According to HSE03, ordered Sc3AsSe1.5S0.5 [C2] has a unit cell volume (24 atoms) of 476.0 Å³ and a volume per atom of 19.83 Å³.
According to MS2, Na2CdGe2Se6 [Cc] has a unit cell volume (44 atoms) of 1215 Å³ and a volume per atom of 27.62 Å³.
According to r2SCAN meta-GGA, CaRh2GaP [I4mm] has a unit cell volume (10 atoms) of 169.0 Å³.
At the DFT (PBEsol) level, HfNb4C5 [R-3m] shows a unit cell volume (hexagonal axes, 30 atoms) of 336.6 Å³.
At the DFT (PBE) level, Ta2ZrN3 [P-62m] shows a unit cell volume (6 atoms) of 71.49 Å³ and a volume per atom of 11.92 Å³.
According to PET-OMat-S (machine-learned potential), MgHf4N5 [I4/m] has a unit cell volume (Z = 2) of 228.6 Å³.
According to DFT (PBEsol), Sr6Ag3AlSn2 [C2] has a unit cell volume of 764.0 Å³, a number of atoms in the cell of 24 and a volume per atom of 31.83 Å³.
At the r2SCAN meta-GGA level, Pt4Zn5Ge3 [P-42m] shows a unit cell volume of 207.2 Å³ and a number of formula units Z of 1.
According to SevenNet-0+D3(BJ) (machine-learned potential), ordered Hf0.5Zr0.5Cl4 [P2] has a unit cell volume of 267.4 Å³ and a number of atoms in the cell of 10.
According to DFT (PBEsol), Hg5Se4Te [Immm] has a unit cell volume of 475.8 Å³ and a number of formula units Z of 2.
At the DFT (PBEsol) level, CaAu4Sb [F-43m] shows a unit cell volume (24 atoms) of 486.8 Å³.
According to PET-OMAD-S (machine-learned potential), Lu2ZrB6 [R-3m] has a unit cell volume (hexagonal axes) of 281.9 Å³ and a number of atoms in the cell of 27.